Computed values

[HSE] BaAuSF [Cmme], N on S's site: acceptor level (0/-) above Ev = 1.37 eV, acceptor level (0/-) below Ec = 0.98 eV